According to DFT-r2SCAN, antiperovskite InHo₃N has a single-crystal elastic constant C11 of 202 GPa, a single-crystal elastic constant C12 of 45.6 GPa and a single-crystal elastic constant C44 of 70.9 GPa.

At the DFT-r2SCAN level, PtRh₅Hf₄ (C2/m) shows a single-crystal elastic constant C44 of 74.9 GPa, a single-crystal elastic constant C55 of 79.7 GPa, a single-crystal elastic constant C66 of 83.7 GPa, a single-crystal elastic constant C15 of 14.6 GPa, a single-crystal elastic constant C25 of 10.2 GPa and a single-crystal elastic constant C35 of -15.5 GPa.

According to DFT-r2SCAN, RuGdO₄ (P1̄) has a single-crystal elastic constant C24 of -11.0 GPa, a single-crystal elastic constant C25 of -1.0 GPa, a single-crystal elastic constant C26 of 0.7 GPa, a single-crystal elastic constant C34 of -1.8 GPa, a single-crystal elastic constant C35 of -3.5 GPa and a single-crystal elastic constant C36 of -11.9 GPa.

According to r2SCAN+rVV10, NaMgPSO₃·9H₂O (P2₁) has a single-crystal elastic constant C11 of 51.9 GPa, a single-crystal elastic constant C12 of 23.8 GPa, a single-crystal elastic constant C13 of 27.0 GPa, a single-crystal elastic constant C22 of 43.0 GPa, a single-crystal elastic constant C23 of 33.0 GPa and a single-crystal elastic constant C33 of 63.6 GPa.

According to DFT-r2SCAN, CuNi₃Y₂P₄ (P4̄m2) has a single-crystal elastic constant C11 of 215 GPa, a single-crystal elastic constant C12 of 97.8 GPa, a single-crystal elastic constant C13 of 113 GPa, a single-crystal elastic constant C33 of 230 GPa, a single-crystal elastic constant C44 of 80.8 GPa and a single-crystal elastic constant C66 of 49.1 GPa.

According to r2SCAN+U, Ag₂Mn₂FeP₃O₁₂ (C2) has a single-crystal elastic constant C46 of -2.1 GPa.

According to DFT-r2SCAN, Ni₂MgPr₂ (P4/mbm) has a single-crystal elastic constant C11 of 80.0 GPa, a single-crystal elastic constant C12 of 52.3 GPa, a single-crystal elastic constant C13 of 52.4 GPa, a single-crystal elastic constant C33 of 91.0 GPa, a single-crystal elastic constant C44 of 34.0 GPa and a single-crystal elastic constant C66 of 33.1 GPa.

According to r2SCAN+rVV10 and r2SCAN, AgAlGeTe4 (I-4) has a single-crystal elastic constant C16 of -0.4 GPa.

At the DFT-r2SCAN level, PtPd₃Ge₄ (Pm) shows a single-crystal elastic constant C11 of 207 GPa, a single-crystal elastic constant C12 of 122 GPa, a single-crystal elastic constant C13 of 104 GPa, a single-crystal elastic constant C22 of 174 GPa, a single-crystal elastic constant C23 of 120 GPa and a single-crystal elastic constant C33 of 200 GPa.

According to r2SCAN+U, holmium chromate(V) (HoCrO₄) (I4₁22) has a single-crystal elastic constant C11 of 245 GPa, a single-crystal elastic constant C12 of 66.7 GPa, a single-crystal elastic constant C13 of 94.5 GPa, a single-crystal elastic constant C33 of 331 GPa, a single-crystal elastic constant C44 of 53.1 GPa and a single-crystal elastic constant C66 of 18.6 GPa.

According to DFT-r2SCAN, BaSrSn (F-43m) has a single-crystal elastic constant C11 of 48.9 GPa, a single-crystal elastic constant C12 of 11.4 GPa and a single-crystal elastic constant C44 of 10.5 GPa.

According to DFT-r2SCAN, Al₅O₃N₃ (Pmm2) has a single-crystal elastic constant C44 of 54.5 GPa, a single-crystal elastic constant C55 of 137 GPa and a single-crystal elastic constant C66 of 27.3 GPa.

At the DFT-r2SCAN level, Zn₉Pd₂Ba (I4₁/amd) shows a single-crystal elastic constant C11 of 112 GPa, a single-crystal elastic constant C12 of 81.4 GPa, a single-crystal elastic constant C13 of 53.1 GPa, a single-crystal elastic constant C33 of 142 GPa, a single-crystal elastic constant C44 of 26.4 GPa and a single-crystal elastic constant C66 of 25.2 GPa.

At the DFT-r2SCAN level, AuNiLa₂ (Pmc2₁) shows a single-crystal elastic constant C11 of 87.3 GPa, a single-crystal elastic constant C12 of 59.1 GPa, a single-crystal elastic constant C13 of 53.9 GPa, a single-crystal elastic constant C22 of 88.5 GPa, a single-crystal elastic constant C23 of 60.1 GPa and a single-crystal elastic constant C33 of 83.5 GPa.

According to DFT-r2SCAN, RuNiMg₂Ge₂ (Ibam) has a single-crystal elastic constant C11 of 196 GPa, a single-crystal elastic constant C12 of 73.3 GPa, a single-crystal elastic constant C13 of 46.6 GPa, a single-crystal elastic constant C22 of 162 GPa, a single-crystal elastic constant C23 of 79.9 GPa and a single-crystal elastic constant C33 of 156 GPa.

At the DFT-r2SCAN level, Sn₂RhSc₈ (Immm) shows a single-crystal elastic constant C11 of 135 GPa, a single-crystal elastic constant C12 of 43.3 GPa, a single-crystal elastic constant C13 of 41.0 GPa, a single-crystal elastic constant C22 of 130 GPa, a single-crystal elastic constant C23 of 53.7 GPa and a single-crystal elastic constant C33 of 118 GPa.